Q: What does MACE-MPA-0 (machine-learned potential) give for Ca2Ag2Ni7Au intermetallic in Pm?
A: The volume of the conventional unit cell is 181.0 Å³ and the number of formula units Z is 1.

Task: estimate the r2SCAN+U result for Mn2 Ni3 O24 P6 Sb1 in P1.
Answer: unit cell volume 430.2 Å³ and number of formula units Z 1

Task: estimate the PET-OMat-S (machine-learned potential) result for rocksalt TiC in Fm-3m.
Answer: unit cell volume 81.60 Å³, number of formula units Z 4 and volume per atom 10.20 Å³

Task: estimate the rev-vdW-DF2 result for M-YTaO4 in C2/c.
Answer: conventional cell volume (24 atoms) 295.4 Å³

Task: estimate the PBE result for TiCrRuGe in F-43m.
Answer: cell volume V (Z = 4) 222.6 Å³ and volume per atom 13.91 Å³

Task: estimate the Stillinger-Weber (force field) result for 9R-ZnS.
Answer: unit-cell volume (hexagonal axes) 355.5 Å³, number of formula units Z 9 and volume per atom 19.75 Å³

Q: What does r2SCAN give for MgIn2 intermetallic in P-3m1?
A: The unit cell volume (3 atoms) is 73.29 Å³.

Q: What does r2SCAN give for strontium iridium oxide (Sr2IrO4) in I4/mmm?
A: The volume of the unit cell is 193.8 Å³ and the number of atoms in the cell is 14.

Task: estimate the r2SCAN+rVV10 result for thallium lanthanum cerium sulfide (Tl2LaCeS4) in P2/m.
Answer: volume of the conventional unit cell (Z = 1) 227.9 Å³

Q: What does PBEsol give for PtNiGeSi in Pmn21?
A: The cell volume V (8 atoms) is 112.8 Å³.

Task: estimate the PBE result for TaW3Ni intermetallic in P4/nmm.
Answer: unit cell volume (Z = 2) 154.7 Å³

Q: What does r2SCAN+rVV10 give for Ba3InP3 in Cmce?
A: The unit cell volume (56 atoms) is 1797 Å³.